r²SCAN gives the orthorhombic Mn3B4 (1 0 0) surface in Immm, orthorhombic (4.4 Å thick film) a net magnetization of 1.39 μ_B/atom.
HSE predicts that hexagonal Mn2CoN in P-6m2, hexagonal has a calculated band-gap energy of 0.00 eV.